Calculated properties

* AgCo2F12 (#2): r2SCAN with spin–orbit coupling magnetocrystalline anisotropy coefficient 0.10 MJ/m³, E_MCA 0.058 meV per magnetic atom, anisotropy field B_a 0.45 T, magnetic hardness parameter κ 0.62, upper limit of the energy product 67 kJ/m³, spin part of the magnetisation 0.58 T
* MnSnVCl6 (#163): r2SCAN with spin–orbit coupling magnetocrystalline anisotropy coefficient -0.12 MJ/m³, E_MCA -0.083 meV per magnetic atom
* Zr4Mn3Rh (#47): r2SCAN with spin–orbit coupling magnetocrystalline anisotropy coefficient 0.28 MJ/m³, E_MCA 0.084 meV per magnetic atom, anisotropy field B_a 1.2 T, magnetic hardness parameter κ 1.03, upper limit of the energy product 65 kJ/m³, spin part of the magnetisation 0.57 T
* HfMnZn17 (#160): r2SCAN with spin–orbit coupling magnetocrystalline anisotropy coefficient -0.11 MJ/m³, E_MCA -0.19 meV per magnetic atom, spin part of the magnetisation 0.17 T
* FePdAs (#11): r2SCAN with spin–orbit coupling magnetocrystalline anisotropy coefficient 0.61 MJ/m³, E_MCA 0.17 meV per magnetic atom